Computed values

| Crystal | Symmetry | Functional | Result |
|---|---|---|---|
| Mg<sub>8</sub>Te<sub>7</sub>O | P3m1, trigonal | DFT-r2SCAN | cell volume V (Z = 1) 475.4 Å³; volume per atom 29.71 Å³ |
| W<sub>3</sub>Ti | Pm-3n, cubic | DFT-PBEsol | unit cell volume 126.8 Å³; number of atoms in the cell 8 |
| Hg3PbTe4 | P-43m | PBEsol+D3(BJ) | volume of the unit cell (Z = 1) 289.8 Å³ |
| TlSe-type InGaSe<sub>2</sub> | I4/mcm, tetragonal | DFT-PBEsol | cell volume V 392.6 Å³; number of formula units Z 4 |
| NaGaOS | Pmc2<sub>1</sub>, orthorhombic | DFT-r2SCAN | unit cell volume (8 atoms) 146.3 Å³; volume per atom 18.29 Å³ |
| tetragonal scheelite BiVO<sub>4</sub> | - | PBEsol+U | unit cell volume (Z = 4) 307.2 Å³ |
| MgCuAgHfTe<sub>4</sub> | I-4, tetragonal | DFT-r2SCAN | unit cell volume (16 atoms) 505.4 Å³; volume per atom 31.59 Å³ |
| PbSi5GeC5 | Cm | DFT-PBEsol | unit cell volume 310.7 Å³; number of atoms in the cell 24 |
| KCdTlCl6 | P312 | rev-vdW-DF2 | volume of the unit cell (9 atoms) 265.0 Å³ |
| ThTe<sub>2</sub> | Immm, orthorhombic | r2SCAN+rVV10 | unit cell volume 384.1 Å³; number of atoms in the cell 12; volume per atom 32.01 Å³ |
| Zr<sub>2</sub>Ir | I4/mmm, tetragonal | DFT (LDA) | cell volume (Z = 2) 110.1 Å³; volume per atom 18.35 Å³ |
| SrHF | F-43m, cubic | r2SCAN+D4 | unit cell volume (12 atoms) 195.3 Å³ |